Q: What does PBEsol give for NaAu$_2$As [Cmcm]?
A: The unit cell volume (16 atoms) is 339.2 Å³ and the volume per atom is 21.20 Å³.